DFT results

yttrium gallium oxide Y$_4$Ga$_2$O (P2$_1$/m)
functional: SevenNet-l3i5 (machine-learned potential)
volume of the conventional unit cell: 352.1 Å³
number of atoms in the cell: 14

chalconatronite (Na$_2$Cu(CO$_3$)$_2$·3H$_2$O)
functional: r2SCAN+U+rVV10
unit cell volume (80 atoms): 782.4 Å³

scandium vanadium nitride ScVN$_2$ (I4$_1$/amd)
functional: r²SCAN
unit cell volume (Z = 4): 161.6 Å³

Mg3ZnO4 (Cm)
functional: HSE
unit-cell volume: 189.3 Å³
number of formula units Z: 2

cubic BAs (F-43m)
functional: optB88-vdW
volume of the unit cell: 112.0 Å³
number of atoms in the cell: 8

lead bismuth hafnium oxide PbBi$_2$HfO$_6$ (R3)
functional: r2SCAN+rVV10
cell volume (hexagonal axes): 460.6 Å³
number of formula units Z: 3
volume per atom: 15.35 Å³

indium aluminum antimonide InAl$_2$Sb$_3$ (P3m1)
functional: PET-OMat-S (machine-learned potential)
cell volume V (6 atoms): 193.4 Å³
volume per atom: 32.23 Å³

lanthanum platinum phosphide LaPtP (I4$_1$md)
functional: r2SCAN+rVV10
unit cell volume (Z = 4): 251.9 Å³

Ba2ZnO2I2 (C2/m)
functional: r2SCAN+rVV10
cell volume V (14 atoms): 381.1 Å³

yttrium iron boride YFe$_4$B$_4$ (P4$_2$/n)
functional: r²SCAN
cell volume (18 atoms): 189.2 Å³

strontium lutetium antimonide SrLuSb (I4/mmm)
functional: GGA-PBEsol
volume of the unit cell (Z = 4): 369.8 Å³
volume per atom: 30.81 Å³

intermetallic Pd$_4$AuIn$_3$ (P4/mmm)
functional: SevenNet-l3i5 (machine-learned potential)
volume of the unit cell: 141.6 Å³
number of formula units Z: 1

Mo$_3$As$_2$P (P$\bar{6}$2c)
functional: HSE
cell volume V (12 atoms): 182.4 Å³

Hg$_2$Cd$_2$Se$_3$Te (P$\bar{4}$m2)
functional: Stillinger-Weber (force field)
cell volume V: 233.7 Å³
number of formula units Z: 1
volume per atom: 29.21 Å³

CsCdInSb2 (P3m1)
functional: r2SCAN+rVV10
cell volume (Z = 1): 180.7 Å³

Cs2MgCdBr6 (Fm-3m)
functional: r2SCAN+rVV10
cell volume V: 1273 Å³
number of formula units Z: 4